Experiment gives MgGeO3 (phase not stated) a refractive index of 1.759 (at 589 nm, greatest principal value). Within HSE06+BSE, MgGeO3 ilmenite is found to have a refractive index at λ = 589 nm from the Bethe–Salpeter equation of 1.899.
Within r2SCAN meta-GGA, intermetallic Sr5MgIn4 (P4/mmm) is found to have a worst-axis ρ_0λ of 24.6 ×10⁻¹⁶ Ω m².
Interstitial H in Y2MoO3(SeO3)3 (P-1) (in the growth that favours it most) was studied in r²SCAN with HSE06 band edges, where its energy of formation for net charge +1 with the electron chemical potential at the VBM equals -1.40 eV, its energy of formation for net charge 0 with the electron chemical potential at the VBM equals 1.42 eV, its energy of formation for net charge -1 with the electron chemical potential at the VBM equals 4.84 eV and its energy of formation for net charge -2 with the electron chemical potential at the VBM equals 9.24 eV.
CaTa4O11(10-12) covered by Nb2AlC(0001) was studied in r²SCAN+rVV10 with HSE06 band edges (remark: this method failed a lab check: a barrier's change between two metals on one substrate), where its n-type SBH equals 0.989 eV and its p-type SBH equals 3.96 eV.
intermetallic YAg8 (I4/mmm) was studied in r2SCAN meta-GGA, where its reflectance at a wavelength of 450 nm equals 55 %, its reflectance at a wavelength of 550 nm equals 75 %, its reflectance at a wavelength of 633 nm equals 80 % and its reflectance at a wavelength of 650 nm equals 80 %.
Within r²SCAN with HSE06 band edges, La on Sr's site in Sr3B6O11F2 (P21) (site 2a at 0.45 0.16 0.95) is found to have an emission bandwidth at 300 K for hole capture by a center of charge 0 of 1.11 eV.
Rb2N2F (C2/m) was studied in HSE06 hybrid DFT, where its calculated band gap equals 1.32 eV.
Cs2Hg3I8·H2O (Cm) was studied in r²SCAN+rVV10, where its elastic tensor component C46 equals -2.1 GPa.
Y3CrS6 (Pnnm) (at 300 K) was studied in r2SCAN meta-GGA, where its phonon thermal conductivity along the a axis equals 1.6 W m-1 K-1, its lattice thermal conductivity along [010] equals 2.1 W m-1 K-1 and its lattice part of the thermal conductivity along c equals 5.4 W m-1 K-1.
Within r2SCAN meta-GGA, intermetallic CoGaAl2 (C2/m) is found to have an enthalpy of formation of -0.31 eV/atom.
Holes in ScGe2TaO8 (I-4m2) was studied in r²SCAN with spin–orbit coupling, where its (S²σ/τ)_max at T = 300 K equals 17 ×10¹⁰ W/(m K² s), its (S²σ/τ)_max at T = 600 K equals 39 ×10¹⁰ W/(m K² s) and its (S²σ/τ)_max at T = 900 K equals 48 ×10¹⁰ W/(m K² s).
Within r²SCAN+rVV10, PdN2F3 (C2/m) is found to have a shear modulus of 11.0 GPa, a Young's modulus of 28.4 GPa, a Poisson's ratio σ of 0.30, a density ρ of 3.67 g/cc, a bulk modulus (K) of 17.5 GPa and a universal anisotropy factor A_U of 5.8.
C16H16N2O10Zn (P1) was studied in r²SCAN+rVV10, where its elastic tensor component C24 equals 3.1 GPa, its elastic tensor component C25 equals 5.5 GPa, its elastic tensor component C26 equals -10.8 GPa, its elastic tensor component C34 equals -0.7 GPa, its elastic tensor component C35 equals 3.1 GPa and its elastic tensor component C36 equals -3.2 GPa.
Within r2SCAN meta-GGA, Ba2CoZnO2S2 (P3m1) (on the lattice of Sr2CoZnO2S2) is found to have a calculated band gap of 1.11 eV.
Within rVV10, VZrS3Te (P3m1) is found to have a lowest zone-center optical phonon frequency (negative if imaginary) of 27.00 cm-1.
Within HSE06 hybrid DFT, NbHf2SiC4 (P3m1) is found to have a calculated band gap of 0.00 eV.
Rb2BiSbO4 (C2) was studied in r2SCAN meta-GGA, where its magnitude of e²qQ/h at the Sb site equals 538 MHz and its highest-frequency Sb NQR line equals 152 MHz.
AgRa2ReS2O4 (I4/mmm) was studied in GGA-PBEsol (remark: doubtful: the cell and its end members may not have kept one structure), where its ΔH_mix relative to AgRa2ReO6 (Fm-3m) and AgRa2ReS6 (Fm-3m) equals 71.20 meV/atom.
Pm-3m AuZn(111) on Pnnm InS(010) was studied in r²SCAN+rVV10 (remark: this method failed a lab check: work of separation), where its work of separation W_sep equals 1.12 J m-2.
Within GGA-PBEsol, the palladium lead bromide PdPbBr6 (R-3m) (remark: without LO-TO splitting) is found to have a maximum zone-center phonon frequency (no LO-TO splitting) of 238 cm-1.
Si_Ga in zinc gallium aluminum oxide ZnGaAlO4 (Imma) was studied in DD-RSH-CAM, where its (+/0) defect level above the top of the valence band equals 6.73 eV and its (+/0) defect level below the bottom of the conduction band equals 0.05 eV.
A sheet of SrH2S2 (P-3m1) (4 monolayers) was studied in HSE06+D3, where its VBM depth below vacuum equals 5.97 eV.
the barium copper arsenide BaCuAs (P-6m2) (fixed BaPdAs cell) was studied in r2SCAN meta-GGA, where its lowest zone-center optical phonon frequency (negative if imaginary) equals 88.45 cm-1.
Within r²SCAN+rVV10, the (100) facet of calcium bismuth copper selenide CaBiCuSe3 (P2_1/m) (terminated by Cu over Se, from the bulk band edges) is found to have a conduction band minimum below the vacuum level of 3.43 eV.